The (100) surface of MoCr3Rh4 (space group I4/mmm) (5.6 Å film) was studied in DFT (LDA) (remark: not the ground state; doubtful), where its net magnetic moment μ equals 0.47 μB/atom.
Within DFT-r2SCAN, C14H20Cl2N2Na2O7S2 (space group C2) is found to have a powder d_eff of 0.33 pm/V, a d_max for E(2ω) ∥ E(ω) of 0.50 pm/V and a Miller's ratio of 0.064 pm/V.
Within r²SCAN+rVV10 with HSE06 band edges, Ga2AsP(100) [zincblende (110)] grown on BAs(110) is found to have a VBO (Ga2AsP relative to BAs) of -0.40 eV and a CBO (Ga2AsP relative to BAs) of -0.40 eV.
Y2Ni2Zn3 (space group C2/m) was studied in DFT-r2SCAN, where its ε′(633 nm) equals -3.8 and its imaginary part of the relative permittivity at 633 nm equals 17.